First-principles data

Cd2OSe (I-42d, No. 122)
functional: r²SCAN
magnetic moment: 0.00 μB per atom

HfIn2F6 (P-3m1, No. 164)
functional: HSE06+D3
magnetic moment: 0.00 μB per atom